| Formula | Space group | Functional | Result |
|---|---|---|---|
| HgMg3TeSe3 | Amm2 | TM | cell volume 450.7 Å³; number of formula units Z 2 |
| BaMgAu₂ | R-3m, #166 | r2SCAN | cell volume (hexagonal axes, Z = 3) 323.6 Å³ |
| CuAl2 | P21/m | LDA | cell volume 82.58 Å³; number of atoms in the cell 6 |
| CuGaI₃Br | Cm, #8 | vdW-DF-cx | cell volume (Z = 2) 352.9 Å³ |
| ZrTiTe4 | C2/m | HSE06+D3(BJ) | cell volume 313.8 Å³; number of formula units Z 2 |
| W₃MoN₄ | Fdd2, #43 | PET-OMAD-S (machine-learned potential) | cell volume 643.0 Å³; number of atoms in the cell 64 |
| Ti4Ru3Al | Pmmm | r2SCAN | cell volume (8 atoms) 118.1 Å³; volume per atom 14.77 Å³ |
| α-Ti | P63/mmc | PBE+rVV10L | cell volume (2 atoms) 34.37 Å³ |
| SnPb₅S₄Se₂ | Cmmm, #65 | PBE | cell volume (24 atoms) 673.1 Å³; volume per atom 28.04 Å³ |
| Y₂Hf₂Rh₃ | R-3m, #166 | SevenNet-0 (machine-learned potential) | cell volume (hexagonal axes) 457.5 Å³; number of atoms in the cell 21 |
| SrCoF₆ | R-3m, #166 | PET-OMat-S (machine-learned potential) | cell volume (hexagonal axes, 24 atoms) 306.9 Å³ |
| CaSn₂O₅ | Pbam, #55 | HSE06 | cell volume (Z = 4) 424.3 Å³ |
| CuHg₂GaS₄ | I-42m, #121 | r2SCAN | cell volume 352.8 Å³; number of atoms in the cell 16; volume per atom 22.05 Å³ |
| Th4CoC3 | Pm-3m | r2SCAN | cell volume 156.3 Å³; number of formula units Z 1 |
| Cd₂Mg₂SeS₃ | C2, #5 | PET-MAD-S 1.6 (machine-learned potential) | cell volume 396.2 Å³; number of formula units Z 2; volume per atom 24.76 Å³ |
| MnGaGe | P4/nmm, #129 | r²SCAN+rVV10 | cell volume (6 atoms) 92.74 Å³ |
| BaAgZnF₇ | P2₁/c, #14 | r2SCAN | cell volume 552.0 Å³; number of formula units Z 4 |
| HfTiSi₄ | P2/c, #13 | PET-OMat-S (machine-learned potential) | cell volume 182.8 Å³; number of atoms in the cell 12 |
| Ga3AlO4F4 | C2 | optB86b-vdW | cell volume 262.6 Å³; number of formula units Z 2; volume per atom 10.94 Å³ |
| Y₃PdIn₂Al₃ | P-62m, #189 | PBEsol | cell volume 192.1 Å³; number of formula units Z 1; volume per atom 21.35 Å³ |
| half-Heusler ScPtSb | - | PBEsol | cell volume 250.9 Å³; number of atoms in the cell 12; volume per atom 20.91 Å³ |
| ZrMo2B4 | Immm | r2SCAN | cell volume (Z = 2) 143.5 Å³; volume per atom 10.25 Å³ |
| ThFeH₆ | R-3m, #166 | r2SCAN | cell volume (hexagonal axes) 186.0 Å³; number of formula units Z 3; volume per atom 7.750 Å³ |
| Fe3Pt12Al | P4/mmm | MACE-MPA-0 (machine-learned potential) | cell volume (Z = 1) 240.2 Å³ |